Computed values

According to r2SCAN+U, rhombohedral ScWF6 (R-3) has an isochoric heat capacity (50 K) of 38.4 J/(mol K), an isochoric heat capacity (100 K) of 88.0 J/(mol K), an isochoric heat capacity (200 K) of 143.2 J/(mol K), an isochoric heat capacity (298 K) of 167.2 J/(mol K), an isochoric heat capacity (600 K) of 190.4 J/(mol K) and an isochoric heat capacity (1000 K) of 196.0 J/(mol K).